DFT results

Hole self-trapping in magnesium tin selenide Mg$_{4}$SnSe$_{6}$ (Cc) was studied in r2SCAN+rVV10, where its polaron self-trapping energy equals 0.31 eV, its trap level above the valence band edge equals 0.95 eV and its structural distortion energy ΔE$_{dist}$ equals 0.64 eV.